formula; space group; system; theory; result
GaBAs2; R3m; at 7.5 GPa; HSE06 hybrid DFT; min. optical phonon freq. at Γ (imag. as negative) 85.92 cm-1
ScNi₅; #216; (111)-plane biaxial strain: +1.6%, cell clamped out of plane; DFT (PBEsol); min. optical phonon freq. at Γ (imag. as negative) 96.43 cm-1
GaAl2P2Sb; I-4m2; -; PBEsol+D3; min. optical phonon freq. at Γ (imag. as negative) 69.82 cm-1
Ba2Cu3AgO4; C2/m; -; DFT (PBEsol); "min. optical phonon freq. at Γ (imag. as negative) 25.87 cm-1; average high-frequency dielectric constant 6.253; n∞ (orientational average) 2.501"
Nb₄W₅; #164; -; PET-OMat-S (machine-learned potential); min. optical phonon freq. at Γ (imag. as negative) 103.4 cm-1
PNS; #145; -; r2SCAN+D4; "min. optical phonon freq. at Γ (imag. as negative) 88.17 cm-1; average high-frequency dielectric constant 5.604; n∞ (orientational average) 2.367; ne − no 0.026"
HfZrSnS₆; #146; external pressure of 0.5 GPa; HSE06+D3(BJ); min. optical phonon freq. at Γ (imag. as negative) 52.20 cm-1
MgZn₃Hg₂S₅Se; #8; -; PET-MAD-S 1.6 (machine-learned potential); min. optical phonon freq. at Γ (imag. as negative) 14.70 cm-1
Cd₃Sn₃S₂Se₄; #164; in the Pb₃Sn₃S₂Se₄ lattice; DFT (PBEsol); min. optical phonon freq. at Γ (imag. as negative) -82.04 cm-1
SrO; #136; -; WC; min. optical phonon freq. at Γ (imag. as negative) 51.43 cm-1
Zn2GeTe4; I-42m; -1.5% uniaxial strain along [100]; r2SCAN meta-GGA; min. optical phonon freq. at Γ (imag. as negative) 56.27 cm-1
Zr2SSeTe2; P3m1; at 0.5 GPa; r2SCAN+D3(BJ); min. optical phonon freq. at Γ (imag. as negative) 26.14 cm-1
1T-TiS₂; -; uniaxial strain ε = -2% along [112̄0]; rVV10; min. optical phonon freq. at Γ (imag. as negative) 119.6 cm-1
MoSiGe; P3212; at 9 GPa; DFT-LDA; min. optical phonon freq. at Γ (imag. as negative) 159.5 cm-1
GdScO3; Pnma; -1% uniaxial strain along [001]; rigid-ion Morse (force field); min. optical phonon freq. at Γ (imag. as negative) 68.97 cm-1
In3Ga4P6As; R3m; -; DFT (PBEsol); min. optical phonon freq. at Γ (imag. as negative) 34.12 cm-1